DFT-r2SCAN predicts that CrCuP₂O₇ [C2, No. 5] (remark: another spin order may be lower) has a total magnetic moment per formula unit of 3.00 μB.